MgFe3Cr8O16 (P-4m2)
functional: r²SCAN+U
magnetic moment: 0.0 μB/atom

InPO4·2H2O (P21/c)
functional: r²SCAN
energy above hull: 0.0 meV/atom
cohesive energy: 4.34 eV/atom
density: 3.30 g/cm³
expt.: density 3.3 g/cm³ (β, monoclinic, calculated from X-ray cell)

Ta2CoSi2 (C2/m)
functional: r²SCAN
remark: metallic, and in good metals electrons carry most of the heat
bulk over shear modulus: 1.79
longitudinal sound speed: 5.94 km/s
transverse sound speed: 3.36 km/s
mean sound speed: 3.74 km/s
Debye temperature: 462 K
minimum lattice thermal conductivity: 1.2 W/(m K)

Y3Ag3SnS8 (R-3m)
functional: HSE06+SOC
undoped Seebeck coefficient (a, 600 K): -350 μV/K
undoped Seebeck coefficient (a, 900 K): -249 μV/K
undoped Seebeck coefficient (c, 600 K): 815 μV/K
undoped Seebeck coefficient (c, 900 K): 655 μV/K

Rb2ScRuO6 (Fm-3m)
functional: LDA
computed band gap: 0.0 eV

NiC8H12S4 (P-1)
functional: r²SCAN+rVV10
elastic constant (C44): 12.0 GPa
elastic constant (C55): 6.0 GPa
elastic constant (C66): 7.0 GPa
elastic constant (C14): 1.4 GPa
elastic constant (C15): 0.5 GPa
elastic constant (C16): -0.2 GPa

K2Ag4S3 (C2/m)
functional: HSE06+SOC
undoped Seebeck coefficient with scattering by density of states (600 K): -519 μV/K
undoped Seebeck coefficient with scattering by density of states (900 K): -327 μV/K

skutterudite IrAs3
functional: HSE06+D3
computed least direct gap: 1.02 eV

La5GaTe8 (I-4), positive charge carriers (holes)
functional: r²SCAN+SOC
remark: The undoped crystal's own electrons and holes change the coefficient by 10 μV/K or more up to 10¹⁸ per cm³ at 900 K, and the second set's often at heavier doping and lower temperature too. Those values hang on the gap, and on giving electrons and holes the same relaxation time. r2SCAN usually makes a gap too narrow. HSE06 gives these bands a gap of 1.38 eV
highest power factor over relaxation time (300 K): 11 ×10¹⁰ W/(m K² s)
highest power factor over relaxation time (600 K): 18 ×10¹⁰ W/(m K² s)
highest power factor over relaxation time (900 K): 20 ×10¹⁰ W/(m K² s)

Pt3CuSi5 (C2/c)
functional: r²SCAN
field gradient Vzz (Cu): 1.77 ×10²¹ V/m²
field gradient's asymmetry (Cu): 0.23
quadrupole coupling size (Cu): 9.41 MHz
highest NQR line (Cu): 4.75 MHz

Pd2AuGa2 (P4/mbm)
functional: r²SCAN
unscreened plasma energy of free electrons: 5.67 eV
least unscreened plasma energy over polarisations: 5.43 eV
lowest plasmon: 12.42 eV
sunlight absorbed by an opaque piece: 39 %
daylight through a 10 nm film: 24 %
width of hyperbolic range: 0.00 eV

Cs2LiPdF6 (C2/m)
functional: r²SCAN
hole mass (along b): 21 m_e
hole mass (at 2° from c): 30 m_e

HfNbGaC (P-3m1), (10-10) surface, ending in Ga (out of HfNbGa) over HfNb (out of HfNbGa) and 2 C
functional: r²SCAN
work function: 4.0 eV

BaRh(PO4)2 (C2/m), at 600 K
functional: r²SCAN
lattice thermal conductivity within one 100 nm grain (a): 1.2 W/(m K)
lattice thermal conductivity within one 100 nm grain (b): 1.8 W/(m K)
lattice thermal conductivity within one 100 nm grain (c): 0.74 W/(m K)

Ac7O8Te2 (I4/mmm)
functional: r²SCAN+D4
exfoliation energy without the dispersion term: 36.1 meV/Å²

TiPd3Au (P-1)
functional: r²SCAN
plasma frequency: 2.92 eV
rms Fermi velocity: 3.37 ×10⁵ m/s
resistivity times mean free path: 21.5 ×10⁻¹⁶ Ω m²
lowest plasma frequency: 2.49 eV
highest plasma frequency: 3.54 eV
resistivity times mean free path along best axis: 16.4 ×10⁻¹⁶ Ω m²

Pb2SeTe (Fd-3m)
functional: HSE06
volume: 32 Å³/atom

CO2 (C2/c)
functional: r²SCAN+D3(BJ)
lattice constant b: 6.120 Å
density: 1.599 g/cm³
mean distance to the nearest neighbour: 1.160 Å
β of the conventional cell: 103.1 °
expt.: CO2 (solid, Pa-3): density 1.568 g/cm³ (solid)

Sc3Cu (Cmcm)
functional: r²SCAN
resistivity times mean free path along worst axis: 39.4 ×10⁻¹⁶ Ω m²
spin polarisation of current: -10 %

Sr2MgAg (P4/mmm), (110) surface plane, film thickness 8.3 Å
functional: HSE06
remark: doubtful: it includes the strain energy of another functional's geometry
surface energy: 0.5 J/m2

Ag10Si3S11 (P-1), Cl incorporated on the S sublattice (Cl(S)), 2i site at (0.47, 0.5, 0.16)
functional: HSE06
transition level above valence band (+1/-1): 1.73 eV
transition level below conduction band (+1/-1): 0.28 eV

Pb6S5 (C2/m)
functional: GGA-PBEsol
lattice constant a: 7.078 Å
lattice constant b: 12.29 Å
lattice constant c: 7.158 Å
density: 7.936 g/cm³
mean distance to the nearest neighbour: 2.909 Å
β of the conventional cell: 109.3 °

Ta2Mo (P4/mmm)
functional: HSE03
volume: 17 Å³/atom

Fe3Al2CO2 (P-3m1)
functional: r²SCAN
formation energy: -0.9 eV/atom